r2SCAN with spin–orbit coupling run on SrCuSb in P63/mmc (remark: The undoped crystal's own electrons and holes change the coefficient by 10 μV/K or more up to 10¹⁹ per cm³ at 300 K, up to 10¹⁹ at 600 K and up to 10²⁰ at 900 K, and the second set's often at heavier doping and lower temperature too. Those values hang on the overlap, and on giving electrons and holes the same relaxation time. r2SCAN can close a real gap. HSE06 gives these bands a gap of 0.23 eV) finished: a-axis electrical conductivity per relaxation time σ/τ of the undoped material at 300 K = 4.0 ×10¹⁸ per Ω m s, a-axis electrical conductivity per relaxation time σ/τ of the undoped material at 600 K = 8.3 ×10¹⁸ per Ω m s, a-axis electrical conductivity per relaxation time σ/τ of the undoped material at 900 K = 14 ×10¹⁸ per Ω m s, ratio of c-axis electrical conductivity to relaxation time at 300 K without doping = 0.91 ×10¹⁸ per Ω m s, ratio of c-axis electrical conductivity to relaxation time at 600 K without doping = 2.0 ×10¹⁸ per Ω m s, ratio of c-axis electrical conductivity to relaxation time at 900 K without doping = 3.5 ×10¹⁸ per Ω m s